DFT results

tetragonal Li₂Fe₄GeAs₃ in #99; r2SCAN; magnetization M 0.00 μ_B/atom
KVS2 in I-42d; r2SCAN; magnetization M 0.50 μ_B/atom
hexagonal NaAuSb in #186; r²SCAN+rVV10; magnetization M 0.00 μ_B/atom
monoclinic AlCrVO₇ in #14; r2SCAN; magnetization M 0.00 μ_B/atom
orthorhombic Sr₂PdO₃ in #71; PBE; magnetization M 0.00 μ_B/atom
TlCuSe in Pnma; r2SCAN; magnetization M 0.00 μ_B/atom
orthorhombic Hg₃F₂ in #64; r²SCAN+D4; magnetization M 0.00 μ_B/atom
CsNaAg2F5 in P4/mmm; r2SCAN; magnetization M 0.00 μ_B/atom
cubic antiperovskite Li₃SeF; r²SCAN+rVV10; magnetization M 0.00 μ_B/atom
monoclinic SrLaVTcO₆ in #7; r²SCAN+U; magnetization M 0.10 μ_B/atom
tetragonal Ti₃PtN in #127; r²SCAN+rVV10; magnetization M 0.00 μ_B/atom
orthorhombic YNiH₃ in #63; r2SCAN; magnetization M 0.17 μ_B/atom